DFT results

| crystal | space group | system | functional | remark | result |
|---|---|---|---|---|---|
| Sr3Ga3Ge2NbO14 | P321 | holes | r²SCAN with spin–orbit coupling | The holes are so heavy that they may hop rather than move in bands, which the calculation assumes | Seebeck coefficient at 600 K and a carrier concentration of 1e+18 cm⁻³ 800 μV/K; Seebeck coefficient at 600 K and a carrier concentration of 1e+19 cm⁻³ 602 μV/K; Seebeck coefficient at 600 K and a carrier concentration of 1e+20 cm⁻³ 403 μV/K; Seebeck coefficient at 600 K and a carrier concentration of 1e+21 cm⁻³ 203 μV/K |
| 6H-Ba4Ta2O9 | No. 176 | K on the Ba site, Wyckoff position 4f (1/3, 2/3, 0.13), most favorable growth conditions for the defect | r²SCAN with HSE06 band edges | further charges may be stable | formation energy (charge +1, Fermi level at VBM) 0.26 eV; formation energy (charge 0, Fermi level at VBM) 1.32 eV; formation energy (charge -1, Fermi level at VBM) 2.34 eV |
| tetragonal zinc indium telluride (ZnIn2Te4) | No. 82 | - | r²SCAN+rVV10 | - | square root of the c-axis mean-square displacement (MSD) of Zn at 298 K 0.134 Å; rms vibrational amplitude of zinc in a direction perpendicular to c at 298 K 0.132 Å; square root of the c-axis mean-square displacement (MSD) of In at 298 K 0.123 Å; rms vibrational amplitude of indium in a direction perpendicular to c at 298 K 0.126 Å; square root of the c-axis mean-square displacement (MSD) of Te at 298 K 0.120 Å; rms vibrational amplitude of tellurium in a direction perpendicular to c at 298 K 0.119 Å |
| orthorhombic TaNbW | No. 63 | - | DFT-r2SCAN | - | calculated E_g (with SOC) 0.00 eV |